{"compound": "Zn(NH2)F", "space_group": "P2_12_12_1", "method": "r²SCAN+rVV10", "calculated density [g cm⁻³]": 3.58, "cohesive energy of the solid [eV per atom]": 3.49}